DFT results

trigonal Pd₂ZrCeSb₂ (P-3m1) by DFT-r2SCAN (remark: not the ground state) -> magnetic moment per atom 0.21 μ_B/atom